Fe₁₅Pd₄₄Be (P4/m) / r2SCAN meta-GGA / unit cell volume (60 atoms) 858.0 Å³
LiTb₃MgNi₃ (Cm) / GGA-PBEsol / cell volume V (16 atoms) 318.9 Å³